Computed values

[PET-MAD-S 1.6 (machine-learned potential)] ScZr4Mg (#65): volume of the conventional unit cell (Z = 2) = 282.4 Å³
[r2SCAN] Ti3TaO3N (#189): cell volume V = 252.7 Å³, number of atoms in the cell = 24, volume per atom = 10.53 Å³
[PET-OMat-S (machine-learned potential)] Cd3PbSe4 (#221): unit cell volume (8 atoms) = 202.9 Å³
[MACE-MPA-0 (machine-learned potential)] YSc3In2P5N (#12): unit-cell volume = 458.5 Å³, number of formula units Z = 2
[r2SCAN] 3R-AgScO2: volume of the unit cell (hexagonal axes, 12 atoms) = 165.2 Å³, volume per atom = 13.77 Å³
[r2SCAN+rVV10] Rb2LiYBr6 elpasolite (#225): cell volume V = 1280 Å³, number of atoms in the cell = 40
[HSE06+D3] C4H20B4Cl2P2O6 (#2): volume of the conventional unit cell (38 atoms) = 387.5 Å³
[PBEsol] Zn2SO (#6): unit cell volume = 181.2 Å³, number of atoms in the cell = 12, volume per atom = 15.10 Å³
[revTPSS] BiCdO2Cl (#11): unit cell volume = 190.3 Å³, number of atoms in the cell = 10
[r2SCAN+rVV10] Ba4HfTi3O12 (#107): cell volume V = 526.4 Å³, number of atoms in the cell = 40, volume per atom = 13.16 Å³
[BEEF-vdW] Tl4Ta2S11 (P-1): unit-cell volume = 997.9 Å³, number of atoms in the cell = 34
[PBEsol] Ta8Cu (#139): unit cell volume = 307.1 Å³, number of atoms in the cell = 18
[r2SCAN] ScTiPd6 (#123): conventional cell volume = 121.6 Å³, number of formula units Z = 1
[rVV10] InSiS3 (#162): unit cell volume (10 atoms) = 224.8 Å³
[r2SCAN] Cs2SnBiAs (C2/m): unit cell volume (20 atoms) = 906.4 Å³
[HSE06] Rb3NbO4 (I-42m): conventional cell volume (16 atoms) = 393.4 Å³